Task: estimate the DFT (r2SCAN) result for In3AlAs4 (R3m).
Answer: unit cell volume (hexagonal axes) 648.4 Å³, number of formula units Z 3 and volume per atom 27.02 Å³

Task: estimate the DFT (r2SCAN) result for ZrPbO$_{3}$ (Amm2, #38).
Answer: unit cell volume (10 atoms) 146.7 Å³

Q: What does PET-OMat-S (machine-learned potential) give for Fe2CoNi3O8 (R-3m)?
A: The unit cell volume (hexagonal axes, 42 atoms) is 431.7 Å³.

Task: estimate the rigid-ion Morse (force field) result for ilmenite-type SnZnO$_{3}$.
Answer: unit cell volume (hexagonal axes) 336.6 Å³ and number of atoms in the cell 30

Q: What does DFT-PBEsol give for Nb$_{2}$MoTaTi$_{2}$C$_{6}$ (C2, #5) (remark: doubtful: it relaxed to a cell whose proportions differ from the given one's by over 8%)?
A: The unit cell volume (Z = 2) is 251.5 Å³.

Q: What does SOGGA give for monoclinic Y$_{2}$O$_{3}$?
A: The unit cell volume is 401.8 Å³ and the number of atoms in the cell is 30.

Task: estimate the PET-OMAD-S+D3(BJ) (machine-learned potential) result for In$_{3}$PAsSb (Imm2, #44).
Answer: unit cell volume 339.6 Å³ and number of atoms in the cell 12

Task: estimate the PBE+D3(BJ) result for ZrHf$_{3}$SSe$_{7}$ (Cm, #8).
Answer: unit cell volume 575.4 Å³ and number of formula units Z 2

Task: estimate the DFT (r2SCAN) result for Ir$_{3}$Fe$_{2}$ (R$\bar{3}$m, #166).
Answer: unit cell volume (hexagonal axes) 203.1 Å³, number of formula units Z 3 and volume per atom 13.54 Å³

Q: What does DFT-PBEsol give for AlCrMo (I4mm, #107)?
A: The unit cell volume is 82.74 Å³ and the number of atoms in the cell is 6.

Task: estimate the DFT (LDA) result for rock-salt HfN (Fm-3m).
Answer: unit cell volume (8 atoms) 88.97 Å³

Task: estimate the DFT (r2SCAN) result for Hf3ZrO8 (P4/mmm).
Answer: unit cell volume (12 atoms) 130.0 Å³

Task: estimate the DFT (r2SCAN) result for Co3InB (Pm-3m).
Answer: unit cell volume (5 atoms) 57.70 Å³

Q: What does r2SCAN+U give for Bi$_{2}$Lu$_{2}$Te$_{2}$O$_{9}$Cl$_{2}$ (P1, #1)?
A: The unit cell volume is 279.6 Å³ and the number of atoms in the cell is 17.

Task: estimate the DFT-PBEsol result for ZrTi2N3 (Immm).
Answer: unit cell volume (12 atoms) 122.4 Å³ and volume per atom 10.20 Å³

Task: estimate the hybrid DFT (HSE06) result for CaSe$_{2}$ (I4/mcm, #140).
Answer: unit cell volume (12 atoms) 294.9 Å³